Computed values

alpha-Fe
functional: DFT (PBE)
cell volume V: 22.97 Å³
number of atoms in the cell: 2

LiO<sub>6</sub>SbZn<sub>3</sub> (No. 167)
functional: DFT (PBEsol)
volume of the conventional unit cell (hexagonal axes, 66 atoms): 768.4 Å³
volume per atom: 11.64 Å³

Co7Sn (Fm-3m)
functional: OFR2
unit cell volume (Z = 4): 369.2 Å³
volume per atom: 11.54 Å³

PbZr4Se8 (R-3m)
functional: r2SCAN+rVV10
unit cell volume (hexagonal axes, Z = 3): 1065 Å³
volume per atom: 27.30 Å³

Al<sub>2</sub>BeSe<sub>4</sub> (No. 31)
functional: r2SCAN+rVV10
cell volume V (Z = 2): 312.8 Å³

cubic perovskite Br<sub>3</sub>CsPb
functional: DFT (PBE)
unit cell volume (5 atoms): 217.0 Å³

alpha-ThSi2-type Si<sub>2</sub>Sr
functional: TM
volume of the conventional unit cell: 263.6 Å³
number of formula units Z: 4

Si5N6 (P21/m)
functional: DFT (r2SCAN)
unit-cell volume (Z = 2): 293.9 Å³
volume per atom: 13.36 Å³

As<sub>3</sub>B<sub>4</sub>In<sub>2</sub>Sb<sub>3</sub> (No. 156)
functional: DFT (r2SCAN)
unit cell volume (Z = 1): 246.5 Å³

CuBe3AlO5 (P63mc)
functional: DFT (r2SCAN)
unit cell volume (Z = 2): 160.0 Å³

TaWN2 (P-6m2)
functional: DFT (PBEsol)
unit-cell volume (Z = 1): 41.46 Å³
volume per atom: 10.37 Å³

AlCoCuTa (No. 216)
functional: B3PW91
unit cell volume: 211.7 Å³
number of atoms in the cell: 16

NiAuSn (I4/mmm)
functional: vdW-DF3-opt1
cell volume V (12 atoms): 206.4 Å³

BeCd<sub>2</sub>SeTe<sub>3</sub>Zn (No. 38)
functional: DFT (r2SCAN)
conventional cell volume (16 atoms): 457.0 Å³

Ag6Cd (R-3)
functional: DFT (r2SCAN)
unit-cell volume (hexagonal axes): 373.4 Å³
number of atoms in the cell: 21

RuCo2Ni (P-6m2)
functional: DFT (PBEsol)
unit cell volume (4 atoms): 45.02 Å³
volume per atom: 11.25 Å³

CaSe<sub>5</sub>Zn<sub>4</sub> (No. 119)
functional: DFT (r2SCAN)
unit cell volume (Z = 2): 497.2 Å³

Co<sub>7</sub>K<sub>4</sub>O<sub>16</sub> (No. 4)
functional: r2SCAN+rVV10
conventional cell volume (54 atoms): 655.1 Å³

CuMgSi4O10 (P4/ncc)
functional: r2SCAN+U
cell volume: 753.9 Å³
number of atoms in the cell: 64
volume per atom: 11.78 Å³

Ga<sub>3</sub>In<sub>2</sub>N<sub>2</sub>Sb<sub>3</sub> (No. 160)
functional: PET-MAD-S 1.6 (machine-learned potential)
unit cell volume (hexagonal axes): 694.5 Å³
number of formula units Z: 3

NiGeWO6 (P42nm)
functional: r2SCAN+U
unit cell volume: 184.9 Å³
number of atoms in the cell: 18
volume per atom: 10.27 Å³

HfO<sub>8</sub>SiZr<sub>2</sub> (No. 115)
functional: DFT (PBEsol)
volume of the unit cell (Z = 1): 126.3 Å³
volume per atom: 10.53 Å³

Mg<sub>2</sub>PtSi<sub>2</sub> (No. 127)
functional: DFT (PBEsol)
unit cell volume: 166.7 Å³
number of formula units Z: 2

CaMn<sub>2</sub>Sb<sub>2</sub> (No. 164)
functional: r2SCAN+rVV10
unit cell volume: 129.8 Å³
number of formula units Z: 1

Ga<sub>5</sub>GeSn<sub>2</sub> (No. 156)
functional: DFT (PBEsol)
unit cell volume: 191.6 Å³
number of atoms in the cell: 8

MgO<sub>4</sub>Sr (No. 5)
functional: DFT (r2SCAN)
volume of the unit cell: 146.9 Å³
number of atoms in the cell: 12

InNbO4 (P-4m2)
functional: optB88-vdW
conventional cell volume: 69.90 Å³
number of atoms in the cell: 6

inverse perovskite InNSc<sub>3</sub>
functional: hybrid DFT (HSE06)
cell volume (Z = 1): 88.06 Å³

TeSbBr (P3m1)
functional: r2SCAN+D4
volume of the unit cell: 100.5 Å³
number of atoms in the cell: 3

Bi<sub>2</sub>BrLuO<sub>4</sub> (No. 123)
functional: PET-OMAD-S (machine-learned potential)
unit cell volume: 135.1 Å³
number of formula units Z: 1

AlIn<sub>4</sub>N<sub>5</sub> (No. 160)
functional: PBEsol0
cell volume (hexagonal axes): 423.3 Å³
number of formula units Z: 3

Rb2CeNpO6 (Fm-3m)
functional: DFT (r2SCAN)
unit cell volume: 651.2 Å³
number of formula units Z: 4